Calculated properties

DFT (PBEsol) run on GeNa2O3 (No. 36) finished: cell volume V (24 atoms) = 333.6 Å³, volume per atom = 13.90 Å³
r2SCAN meta-GGA run on Cu4SSe7Sn2Zn2 (No. 1) finished: conventional cell volume = 362.8 Å³, number of formula units Z = 1
r2SCAN meta-GGA run on HfSe4Ti (No. 11) finished: volume of the unit cell = 264.6 Å³, number of formula units Z = 2
r2SCAN meta-GGA run on Ti2TaMn3 (P4/mmm) finished: unit cell volume (6 atoms) = 80.58 Å³
DFT-LDA run on RhCo4Ni (P3m1) finished: cell volume = 64.68 Å³, number of formula units Z = 1
optB88-vdW run on BiSSc2 (No. 166) finished: unit cell volume (hexagonal axes) = 266.2 Å³, number of formula units Z = 3
r2SCAN meta-GGA run on AuRhSn2 (No. 11) finished: unit cell volume (8 atoms) = 158.8 Å³
DFT (PBEsol) run on Bi2Hg4Sr (No. 166) finished: cell volume (hexagonal axes) = 605.4 Å³, number of atoms in the cell = 21
WC run on NaSc2CuO4 (C2/m) finished: unit cell volume (16 atoms) = 190.1 Å³
r2SCAN meta-GGA run on Co3Ga4Ru (No. 47) finished: unit cell volume (8 atoms) = 97.76 Å³
DFT-LDA run on As (No. 164) (remark: doubtful: it relaxed to a cell whose proportions differ from the given one's by over 8%) finished: volume of the unit cell = 45.05 Å³, number of atoms in the cell = 2
r2SCAN meta-GGA run on HfZr5Si4 (P4/m) finished: conventional cell volume (10 atoms) = 186.0 Å³
PET-OMAD-S (machine-learned potential) run on B2NP (No. 160) finished: cell volume (hexagonal axes) = 104.1 Å³, number of formula units Z = 3
HSE06 hybrid DFT run on Al3Cu2Sc (No. 191) finished: conventional cell volume = 94.85 Å³, number of atoms in the cell = 6
r2SCAN meta-GGA run on NbMo2Si6 (C222) finished: volume of the unit cell (Z = 2) = 246.6 Å³, volume per atom = 13.70 Å³
DFT (PBEsol) run on ordered Ge0.125Si0.875 (No. 156) finished: unit cell volume = 162.5 Å³, number of atoms in the cell = 8, volume per atom = 20.32 Å³
r2SCAN meta-GGA run on InS2Se2Ta (No. 14) finished: unit-cell volume (12 atoms) = 260.7 Å³
r2SCAN+U run on perovskite CaFeO3 (No. 62) finished: unit cell volume = 214.2 Å³, number of atoms in the cell = 20, volume per atom = 10.71 Å³
SevenNet-0 (machine-learned potential) run on ScAl3O6 (R3) finished: volume of the conventional unit cell (hexagonal axes, 30 atoms) = 283.5 Å³, volume per atom = 9.451 Å³
r2SCAN+rVV10 run on Ga7Ge3K3 (No. 129) finished: cell volume (Z = 2) = 576.2 Å³
MS2 run on C6Cs2N6OsZn (No. 225) finished: unit cell volume (Z = 4) = 1194 Å³, volume per atom = 18.66 Å³
rev-vdW-DF2 run on BaPdInZn2 (I4mm) finished: cell volume (10 atoms) = 236.7 Å³
DFT (PBEsol) run on LaRu2Si2 (No. 139) finished: conventional cell volume (10 atoms) = 173.6 Å³
r2SCAN meta-GGA run on Cs2O6PtSe2 (No. 12) finished: volume of the unit cell = 477.6 Å³, number of formula units Z = 2